{"formula": "Mg6NiO8", "sg": "Fm-3m, #225", "xc": "r²SCAN+U", "frequency of the strongest IR mode [1/cm]": 456, "intensity of the strongest infrared line [km/mol]": 4258, "summed IR intensity ΣI_IR [km/mol]": 7571, "highest infrared-active longitudinal optical mode frequency [1/cm]": 688}
{"formula": "SrTiSiO5", "sg": "C2/c, #15", "xc": "r2SCAN", "frequency of the strongest IR mode [1/cm]": 73, "intensity of the strongest infrared line [km/mol]": 2688, "summed IR intensity ΣI_IR [km/mol]": 11902, "highest infrared-active longitudinal optical mode frequency [1/cm]": 983}
{"formula": "BiZnF5", "sg": "C2/c, #15", "xc": "r2SCAN", "frequency of the strongest IR mode [1/cm]": 406, "intensity of the strongest infrared line [km/mol]": 786, "summed IR intensity ΣI_IR [km/mol]": 2432, "highest infrared-active longitudinal optical mode frequency [1/cm]": 562}
{"formula": "Ag3BiS3", "sg": "R3c, #161", "xc": "r2SCAN", "frequency of the strongest IR mode [1/cm]": 227, "intensity of the strongest infrared line [km/mol]": 497, "summed IR intensity ΣI_IR [km/mol]": 1397, "highest infrared-active longitudinal optical mode frequency [1/cm]": 307}
{"formula": "Tl2PdCl4", "sg": "P4/mmm, #123", "xc": "r²SCAN+rVV10 and r²SCAN", "frequency of the strongest IR mode [1/cm]": 317, "intensity of the strongest infrared line [km/mol]": 183, "summed IR intensity ΣI_IR [km/mol]": 594, "highest infrared-active longitudinal optical mode frequency [1/cm]": 326}
{"formula": "CsFeF3", "sg": "C2/c, #15", "xc": "r²SCAN+U and HSE06", "frequency of the strongest IR mode [1/cm]": 392, "intensity of the strongest infrared line [km/mol]": 171, "summed IR intensity ΣI_IR [km/mol]": 1064, "highest infrared-active longitudinal optical mode frequency [1/cm]": 464}
{"formula": "InAlP2S8", "sg": "P222", "xc": "r²SCAN+rVV10 and r²SCAN", "frequency of the strongest IR mode [1/cm]": 450, "intensity of the strongest infrared line [km/mol]": 1480, "summed IR intensity ΣI_IR [km/mol]": 3585, "highest infrared-active longitudinal optical mode frequency [1/cm]": 599}
{"formula": "vanadium(III) oxybromide", "sg": "Pmmn, #59", "xc": "r²SCAN+U+rVV10 and HSE06", "frequency of the strongest IR mode [1/cm]": 466, "intensity of the strongest infrared line [km/mol]": 1269, "summed IR intensity ΣI_IR [km/mol]": 2031, "highest infrared-active longitudinal optical mode frequency [1/cm]": 713}
{"formula": "MgMn2S4", "sg": "P2/m", "xc": "r²SCAN and HSE06", "frequency of the strongest IR mode [1/cm]": 306, "intensity of the strongest infrared line [km/mol]": 1148, "summed IR intensity ΣI_IR [km/mol]": 3026, "highest infrared-active longitudinal optical mode frequency [1/cm]": 386}
{"formula": "BaYCuTe3", "sg": "Cmcm, #63", "xc": "r²SCAN+rVV10 and r²SCAN", "frequency of the strongest IR mode [1/cm]": 132, "intensity of the strongest infrared line [km/mol]": 406, "summed IR intensity ΣI_IR [km/mol]": 1136, "highest infrared-active longitudinal optical mode frequency [1/cm]": 200}
{"formula": "Sr6BiAl(BO3)6", "sg": "R-3, #148", "xc": "r2SCAN", "frequency of the strongest IR mode [1/cm]": 1201, "intensity of the strongest infrared line [km/mol]": 6101, "summed IR intensity ΣI_IR [km/mol]": 24669, "highest infrared-active longitudinal optical mode frequency [1/cm]": 1354}
{"formula": "Cu2Ga2Te3Se", "sg": "C2, #5", "xc": "r²SCAN+rVV10 and r²SCAN", "frequency of the strongest IR mode [1/cm]": 222, "intensity of the strongest infrared line [km/mol]": 320, "summed IR intensity ΣI_IR [km/mol]": 982, "highest infrared-active longitudinal optical mode frequency [1/cm]": 238}